r2SCAN gives monoclinic La$_{8}$IrPt$_{2}$C [P2/m] a unit cell volume of 389.9 Å³ and a number of formula units Z of 1.

MACE-MPA-0 (machine-learned potential) predicts that Sr3Mn2O5 [Immm] has a unit cell volume of 309.4 Å³, a number of formula units Z of 2 and a volume per atom of 15.47 Å³.

rigid-ion Morse (force field) gives monoclinic ZrO$_{2}$ [C2/m] a volume of the conventional unit cell of 361.6 Å³ and a number of atoms in the cell of 24.

PET-MAD-S 1.6 (machine-learned potential) predicts that trigonal GaAl$_{2}$NAs$_{2}$ [P3m1] has a unit-cell volume of 110.7 Å³ and a number of atoms in the cell of 6.

r2SCAN gives monoclinic CsAgSiCl$_{6}$ [P2$_{1}$] a volume of the unit cell of 540.0 Å³ and a number of formula units Z of 2.

r2SCAN predicts that rhombohedral Ge$_{3}$C [R3m] has a volume of the unit cell (hexagonal axes, Z = 3) of 206.6 Å³.

PET-OMat-S (machine-learned potential) predicts that orthorhombic Nb$_{2}$CoAl$_{3}$ [Cmmm] has a cell volume V of 185.2 Å³, a number of atoms in the cell of 12 and a volume per atom of 15.43 Å³.

r2SCAN predicts that hexagonal ScTi$_{2}$ [P-62m] has a unit cell volume of 117.8 Å³ and a number of formula units Z of 2.

HSE06 gives CuHg2BS4 [I-4] a unit cell volume (16 atoms) of 309.0 Å³.

r2SCAN gives Ta2AsP [Pmc21] a unit cell volume of 136.0 Å³ and a number of formula units Z of 2.

HSE06 predicts that monoclinic SrZrBi$_{2}$O$_{8}$ [C2/m] has a conventional cell volume of 342.5 Å³ and a number of atoms in the cell of 24.

PET-OMat-S (machine-learned potential) gives orthorhombic GeScBiTe$_{4}$ [Cccm] a unit cell volume (28 atoms) of 894.7 Å³.

r2SCAN predicts that Ta3Mo3C [P21/m] has a conventional cell volume of 1066 Å³, a number of formula units Z of 10 and a volume per atom of 15.23 Å³.

PET-OMAD-S (machine-learned potential) gives tetragonal Mg$_{2}$SSe [P-4m2] a cell volume V (4 atoms) of 97.14 Å³.

HSE06 predicts that orthorhombic Ti$_{2}$WAl$_{5}$ [Pmmm] has a unit-cell volume of 123.8 Å³ and a number of formula units Z of 1.

r2SCAN predicts that orthorhombic Ca$_{2}$NiSi [Amm2] has a unit-cell volume (8 atoms) of 187.8 Å³.